r2SCAN run on Hf2Au6Zn (space group C2/m) finished: absorptive part of the interband relative permittivity at 0.5 eV = 49, absorptive part of the interband relative permittivity at 0.75 eV = 36, absorptive part of the interband relative permittivity at 1 eV = 28, absorptive part of the interband relative permittivity at 1.25 eV = 24, absorptive part of the interband relative permittivity at 1.5 eV = 22, absorptive part of the interband relative permittivity at 2 eV = 17
r2SCAN run on MgInSn4 intermetallic (space group C2/m) finished: absorptive part of the interband relative permittivity at 0.5 eV = 152, absorptive part of the interband relative permittivity at 0.75 eV = 94, absorptive part of the interband relative permittivity at 1 eV = 62, absorptive part of the interband relative permittivity at 1.25 eV = 43, absorptive part of the interband relative permittivity at 1.5 eV = 29, absorptive part of the interband relative permittivity at 2 eV = 20
r2SCAN run on Ti3TaRh4 (space group Pmma) finished: absorptive part of the interband relative permittivity at 0.5 eV = 87, absorptive part of the interband relative permittivity at 0.75 eV = 65, absorptive part of the interband relative permittivity at 1 eV = 43, absorptive part of the interband relative permittivity at 1.25 eV = 28, absorptive part of the interband relative permittivity at 1.5 eV = 26, absorptive part of the interband relative permittivity at 2 eV = 22
r2SCAN run on BaMg3Ga2 intermetallic (space group C2/m) finished: absorptive part of the interband relative permittivity at 3 eV = 14, absorptive part of the interband relative permittivity at 5 eV = 3.1
r2SCAN run on LaPdPt2 intermetallic (space group P4/mmm) finished: absorptive part of the interband relative permittivity at 0.5 eV = 3.7, absorptive part of the interband relative permittivity at 0.75 eV = 3.9, absorptive part of the interband relative permittivity at 1 eV = 2.5, absorptive part of the interband relative permittivity at 1.25 eV = 2.6, absorptive part of the interband relative permittivity at 1.5 eV = 8.0, absorptive part of the interband relative permittivity at 2 eV = 22
r2SCAN run on Y2RhGa8 intermetallic (space group P4/mmm) finished: absorptive part of the interband relative permittivity at 3 eV = 15, absorptive part of the interband relative permittivity at 5 eV = 7.2
r2SCAN run on PdAu5Zn6 intermetallic (space group Immm) finished: absorptive part of the interband relative permittivity at 3 eV = 9.3, absorptive part of the interband relative permittivity at 5 eV = 4.5
r2SCAN run on TaNbVMo intermetallic (space group Imm2) finished: absorptive part of the interband relative permittivity at 3 eV = 21, absorptive part of the interband relative permittivity at 5 eV = 16
r2SCAN run on Sc3AuAl3Ge2 (scandium gold aluminum germanide) (space group P-62m) finished: absorptive part of the interband relative permittivity at 3 eV = 14, absorptive part of the interband relative permittivity at 5 eV = 8.9
r2SCAN+rVV10 run on Ba2Sn3Bi2 (space group C2/m) finished: absorptive part of the interband relative permittivity at 3 eV = 12, absorptive part of the interband relative permittivity at 5 eV = 6.0
r2SCAN run on RhPdZn4 intermetallic (space group C2/m) finished: absorptive part of the interband relative permittivity at 3 eV = 10, absorptive part of the interband relative permittivity at 5 eV = 7.7
r2SCAN run on PdVS2 (palladium vanadium sulfide) (space group R-3m) finished: absorptive part of the interband relative permittivity at 3 eV = 8.2, absorptive part of the interband relative permittivity at 5 eV = 7.2